crystal  symmetry  method  remark  result
orthorhombic Sc₂CoAgAl₄  Amm2  DFT-PBEsol  -  cell volume (16 atoms) 266.4 Å³; volume per atom 16.65 Å³
tetragonal CaPdP  I4₁md  DFT-r2SCAN  -  cell volume 236.0 Å³; number of formula units Z 4; volume per atom 19.67 Å³
tetragonal BaRhIrSi₂  I-4m2  SCAN+rVV10  -  volume of the unit cell 199.7 Å³; number of atoms in the cell 10
ThOSe  P4/nmm  DFT-PBE  -  cell volume V 115.9 Å³; number of formula units Z 2; volume per atom 19.31 Å³
tetragonal Ru₂RhPt  I4/mmm  DFT-PBEsol  -  unit-cell volume (Z = 2) 110.1 Å³; volume per atom 13.76 Å³
tetragonal Ge₉Sn  I-4  DFT-PBEsol  -  conventional cell volume 480.1 Å³; number of formula units Z 2
monoclinic Cd(SCN)₂  P2₁/c  DFT-r2SCAN  -  conventional cell volume 259.7 Å³; number of atoms in the cell 14
tetragonal LaNiRuSi₂  I-4m2  DFT-HSE06  -  unit cell volume (10 atoms) 168.5 Å³
Zr3Ir2In3  P-62m  SevenNet-l3i5 (machine-learned potential)  -  unit cell volume 165.2 Å³; number of formula units Z 1; volume per atom 20.66 Å³
rhombohedral Bi₂RuFeO₆  R3  DFT-PBE  doubtful  unit cell volume (hexagonal axes, Z = 3) 387.4 Å³
tetragonal ZrCu₂Si₂  I4/mmm  DFT-r2SCAN  -  conventional cell volume (10 atoms) 142.5 Å³
rhombohedral GaTe  R-3m  r2SCAN+D3(BJ)  -  volume of the unit cell (hexagonal axes) 365.4 Å³; number of atoms in the cell 12